DFT results

Na3POSe3 (Cmc21) / r²SCAN / electron mass (along b) 0.34 m_e / electron mass (along a) 0.35 m_e / electron mass (along c) 1.4 m_e
Ag3 Ba3 Zn8 (#71) / r²SCAN / volume 23.6 Å³ per atom